DFT results

DFT (PBEsol) predicts that ZnV$_{3}$ (Pm-3m) has a calculated energy band gap of 0.00 eV. HSE06 hybrid DFT predicts that Mn$_{2}$BrF$_{3}$ (P-3m1) has a calculated minimum vertical gap between the valence and conduction bands of 4.38 eV.